| crystal | space group | case | theory | remark | result |
|---|---|---|---|---|---|
| Ta₂WPt | P4/nmm | - | DFT-r2SCAN | - | bulk modulus 247 GPa |
| Ga₂AsP(001) [zincblende (100)]/ZnSe(100) heterojunction, fit 2 | - | - | r²SCAN+rVV10 with dielectric-dependent hybrid r²SCAN band edges | not checked against measurements | valence offset (film less substrate) 0.55 eV; conduction offset (film less substrate) -0.35 eV |
| VFe2B4 | Immm | (112) surface, ending in B over FeB | DFT-r2SCAN | - | outer atoms move out from slab middle (B) -0.07 Å |
| Sr₂Pt₄AgGe₃ | P4̄m2 | - | DFT-r2SCAN | - | volume 20.1 Å³/atom |